[r²SCAN] tetragonal Al4Si (space group I4/m): ρph(300 K) in the ab plane = 5.186 μΩ·cm, ρph(300 K) along c = 4.957 μΩ·cm, dimensionless electron–phonon coupling λel-ph = 0.675, electronic mean free path ℓ at 300 K = 11.40 nm
[r²SCAN] orthorhombic CoFe6Pt5 (space group Immm): calculated band gap in the presence of spin-orbit coupling = 0.00 eV
[r2SCAN+rVV10] monoclinic NbTe4Zr (space group P2/m): ΔHf = -0.8 eV/atom
[r²SCAN] Eu2Sn2O7 (space group Fd-3m), at 300 K: percentage ratio of third-order to harmonic forces under classical thermal sampling = 15, percent 4-phonon contribution to τ⁻¹ of heat-carrying phonons = 4, Wigner coherence term as a percentage of total κL = 5